Simulation summary

Si34.8Al2.8Ca2O29.6N30.8 glass / r2SCAN+rVV10 (remark: a learned potential made the glass) / density: 2.822 g/cm³ / Young's modulus: 160.623 GPa / mean coordination of the cations: 4.105 / mean bond length: 1.766 Å / formation energy: -1.951 eV/atom